orthorhombic CrW2O9 in Cmmm was studied in SevenNet-0 (machine-learned potential), where its volume of the unit cell (Z = 2) equals 360.9 Å³.
Within DFT-r2SCAN, tetragonal LuTlF4 in I4/mcm is found to have a unit cell volume of 377.3 Å³, a number of formula units Z of 4 and a volume per atom of 15.72 Å³.
Within PET-OMat-S (machine-learned potential), tetragonal Ag3Co3Fe2 in P4mm is found to have a unit-cell volume (Z = 1) of 111.3 Å³.
monoclinic Si2GeO6 in C2 was studied in MACE-MPA-0 (machine-learned potential), where its unit cell volume equals 244.8 Å³, its number of formula units Z equals 2 and its volume per atom equals 13.60 Å³.
tetragonal CoLaGeP in P4/nmm was studied in PET-OMat-S (machine-learned potential), where its unit cell volume equals 158.1 Å³ and its number of atoms in the cell equals 8.
Within DFT-PBE, tetragonal SeMoO6 in P4/mmm is found to have a unit-cell volume of 107.0 Å³ and a number of atoms in the cell of 8.
Within DFT-PBEsol, orthorhombic SnInAu6 in Cmmm is found to have a unit cell volume of 299.7 Å³ and a number of formula units Z of 2.
rocksalt strontium selenide in Fm-3m was studied in DFT-PBEsol, where its unit cell volume (8 atoms) equals 237.8 Å³.